Formula  Symmetry  Theory  Result
Ag$_3$PSe$_4$  P-43m  r²SCAN  unit cell volume (Z = 1) 201.7 Å³
niobium tetrachloride  C2/m  DFT-LDA  volume of the unit cell 448.9 Å³; number of formula units Z 4
Ti3Al  P63/mmc  GGA-PBEsol  unit-cell volume (Z = 2) 128.7 Å³; volume per atom 16.09 Å³
CaAg$_2$SiS$_4$  I222  optB88-vdW  unit-cell volume 346.4 Å³; number of formula units Z 2
titanite-type CaGe2O5  C2/c  r²SCAN  unit cell volume (Z = 4) 364.8 Å³; volume per atom 11.40 Å³
LaAg$_2$Ga$_2$  I4/mmm  GGA-PBEsol  conventional cell volume 204.0 Å³; number of formula units Z 2
K3MgCo2F9  P4/mmm  PBE+U  unit cell volume (Z = 1) 206.1 Å³; volume per atom 13.74 Å³
MgZrNi$_4$  F-43m  revTPSS  conventional cell volume (24 atoms) 311.5 Å³
Ba$_2$CaO$_2$Br$_2$  I4/mmm  r²SCAN  cell volume V 338.9 Å³; number of atoms in the cell 14
Ni$_2$GeNb  Pmmn  GGA-PBE  volume of the conventional unit cell (8 atoms) 108.9 Å³
Zr$_2$Nb$_6$Mn$_9$Si$_2$  P-6m2  r²SCAN  volume of the unit cell (19 atoms) 290.1 Å³
TlTaO$_3$  Fd-3m  r²SCAN  volume of the conventional unit cell 1213 Å³; number of atoms in the cell 80
TaNbC  P3m1  BLYP+SOC  cell volume V (Z = 1) 43.76 Å³
HfSiAs  P4/nmm  r²SCAN  unit cell volume (Z = 2) 106.0 Å³
CrPtGa  P3m1  r²SCAN  conventional cell volume 90.04 Å³; number of atoms in the cell 6
h-zirconium ruthenium phosphide  -  PET-OMat-S (machine-learned potential)  unit cell volume (Z = 3) 138.1 Å³
CdZrAg  P6$_3$/mmc  TM  cell volume (6 atoms) 115.6 Å³
jeppeite (potassium hexatitanate)  -  PBE0  volume of the unit cell 529.6 Å³; number of atoms in the cell 42
La3Ni3Ru  C2/m  r²SCAN  unit cell volume 611.8 Å³; number of atoms in the cell 28
LiSn  P4/mmm  r²SCAN  unit cell volume (Z = 1) 41.40 Å³
NaNiF6  R-3  r2SCAN+U  unit cell volume (hexagonal axes) 293.3 Å³; number of atoms in the cell 24
GeO2  P21/c  GGA-PBEsol  volume of the conventional unit cell (24 atoms) 363.9 Å³; volume per atom 15.16 Å³
chinleite-(Nd) (NaNd(SO$_4$)$_2$·H$_2$O)  -  r²SCAN  unit cell volume 542.7 Å³; number of formula units Z 3
CdAu$_3$  Pm-3m  GGA-PBE  unit cell volume 74.64 Å³; number of atoms in the cell 4; volume per atom 18.66 Å³